ZrTiNb3 (space group Cmcm)
functional: r2SCAN
average Bader charge of Zr: 0.66 e
average Bader charge of Ti: 0.80 e
average Bader charge of Nb: -0.49 e

Cs4F10Pu (space group C2/m)
functional: r²SCAN+U
absolute value of the spin moment μS at the Pu site (SOC included): 2.63 μ_B
total spin moment M_spin with spin–orbit coupling (SOC): 3.87 μB per formula unit

AlAs2Ga2N (space group P3m1)
functional: SCAN
density of states N(E) averaged over approximately EF ± 0.4 eV: 0.077 states/eV per atom

Ti7WN8 (space group Fm-3m), Ti 2p core level, reference: titanium, in space group 194
functional: r2SCAN
BE relative to EF: 454.80 eV
core-level binding energy shift: 1.00 eV
initial-state CLS: 1.10 eV
relaxation contribution to the binding energy shift: -0.11 eV

BaO6SrTi2 (space group Fm-3m)
functional: vdW-DF2
theoretical band gap: 1.7 eV
experiment: Ba0.5Sr0.5TiO3 (alloy, Pm-3m): optical gap = 3.96 eV (film)

Ni3In2Bi (space group P6/mmm), +0.75% biaxial strain in the (0001) plane
functional: r2SCAN
strain along the (0001) plane normal: -0.534 %

Zr3Ru4In (space group R-3m)
functional: r2SCAN
C11: 307 GPa
C12: 130 GPa
C13: 140 GPa
C33: 302 GPa
C44: 96.2 GPa
C14: 11.0 GPa

CoAgZn6 (space group P-6m2)
functional: r2SCAN
Zn–Zn nearest-neighbor distance: 2.61 Å
shortest Co–Zn bond length: 2.62 Å
shortest Ag–Zn bond length: 2.68 Å

Ba4Ga4SnSe12 (space group P-421c)
functional: r²SCAN+rVV10
C11: 53.0 GPa
C12: 33.9 GPa
C13: 20.4 GPa
C33: 72.5 GPa
C44: 16.8 GPa
C66: 22.8 GPa

crystalline NbW gate electrode on amorphous ZrO2
functional: r2SCAN
remark: a learned potential made the glass; this method failed its lab check
effective work function (EWF): 3.815 eV

cubic InAs(110)/rhombohedral LaAlO3(11-20)
functional: r²SCAN+rVV10
ideal work of separation: 0.79 J/m²
minimum interfacial distance: 2.17 Å
interfacial dipole: 0.54 eV

Pd3Rb2Se4 (space group Fddd)
functional: r²SCAN+rVV10
principal component of the electric field gradient at the rubidium site: -2.62 ×10²¹ V/m²
asymmetry parameter of the electric field gradient at Rb: 0.83
unsigned quadrupole coupling constant (QCC) of Rb: 8.45 MHz
max. NQR freq. (Rb): 4.69 MHz
principal component of the electric field gradient at the selenium site: -2.20 ×10²¹ V/m²
asymmetry parameter of the electric field gradient at Se: 0.94

BaCaMg2Rh (space group P4/mmm)
functional: r2SCAN
density of states at the Fermi level: 0.57 per eV per atom

AlLa2Li3Sn4 (space group P-4m2)
functional: r2SCAN
Fermi-level DOS projected onto La 5d orbitals (per eV per La atom): 0.14
Fermi-level DOS projected onto La 4f orbitals (per eV per La atom): 0.032
Fermi-level DOS projected onto Al 3p orbitals (per eV per Al atom): 0.025
Fermi-level DOS projected onto Sn 5s orbitals (per eV per Sn atom): 0.012
Fermi-level DOS projected onto Sn 5p orbitals (per eV per Sn atom): 0.11

F12Hg3KRb4 (space group Im-3m)
functional: r2SCAN
C11: 74.6 GPa
C12: 30.6 GPa
C44: 6.6 GPa

HgPb2Tl2 (space group I4/mmm)
functional: r2SCAN
volume-specific absorption cross-section σ_abs/V of a small sphere in H₂O (400–700 nm): 11 μm²/μm³
volume-specific absorption cross-section σ_abs/V of a small sphere in H₂O (700–1350 nm): 3.0 μm²/μm³